DFT results

r2SCAN meta-GGA gives hexagonal KI (potassium iodide) (P6_3/mmc, no. 194) a magnetic moment per formula unit of 0.00 μB.
r2SCAN meta-GGA gives monoclinic As1 Hg1 Li1 O4 (C2, no. 5) a magnetic moment of 0.00 μB per formula unit.
DFT (PBEsol) gives monoclinic AmBr2 (americium(II) bromide) (P2_1/c, no. 14) (remark: another spin order may be lower) a net magnetic moment of 7.00 μB per formula unit.
BLYP predicts that cubic cobalt monoxide (Fm-3m, no. 225) (remark: in its own antiferromagnetic order) has a total magnetic moment of 0.00 μB per formula unit.